First-principles data

Within r²SCAN, the (100) facet of Ni3Ge2 [No. 51] (NiGe2-terminated, with 2 Ni beneath) is found to have a work function φ of 4.43 eV.
KIO2F2 [No. 29] was studied in r²SCAN, where its effective hole mass along the crystallographic c axis equals 2.2 m_0 and its hole effective mass along the a axis equals 8.1 m_0.
Within r2SCAN+U, the (010) facet of Rb2UF6 [No. 63] (terminated by 2 F, with 2 Rb beneath, from the bulk band edges) is found to have a VBM depth below vacuum of 4.50 eV.
La2CuZn4Al3 [No. 115] was studied in r²SCAN, where its lanthanum 5d density of states at the Fermi energy per eV per lanthanum atom equals 0.98, its lanthanum 4f density of states at the Fermi energy per eV per lanthanum atom equals 0.078, its copper 3d density of states at the Fermi energy per eV per copper atom equals 0.12, its zinc 3d density of states at the Fermi energy per eV per zinc atom equals 0.013 and its aluminum 3p density of states at the Fermi energy per eV per aluminum atom equals 0.38.
Within r2SCAN with HSE06 band edges, F on O's site in Sr2GeO4 [P21/c] (site 4e at 0.14 0.17 0.14) is found to have a zero-phonon energy for hole capture at a centre of charge -1 of 3.38 eV, a Franck-Condon shift dFC for capture of a hole by a center of charge -1 of 1.43 eV, an average phonon energy for hole capture in charge state -1 of 49 meV, a Huang–Rhys factor (lower bound) for hole capture in the -1 charge state of 29.1, a classical barrier for nonradiative hole capture in charge state -1 of 0.66 eV and a free-to-bound emission peak (radiative hole capture, initial q = -1) of 1.95 eV.
KLaPdO3 [No. 12] was studied in r²SCAN, where its volumetric mass density equals 5.74 g/cm^3, its formation energy ΔEcp relative to the most competing phases equals -15 meV atom⁻¹ and its crystal binding energy relative to isolated atoms equals 5.08 eV/atom.
CuMg2O3 [Immm] was studied in r²SCAN, where its magnetic ordering temperature in the mean-field approximation equals 442 K, its Weiss temperature θW equals -366 K, its magnon energy bandwidth equals 331 meV, its highest magnon speed equals 190 km/s and its magnon velocity (minimum) equals 6.4 km/s.
Within r²SCAN, Zr4MoNi [F-43m] is found to have an interband ε2 at 0.5 eV of 112, an interband ε2 at 0.75 eV of 67, an interband ε2 at 1 eV of 46, an interband ε2 at 1.25 eV of 34, an interband ε2 at 1.5 eV of 29 and an interband ε2 at 2 eV of 23.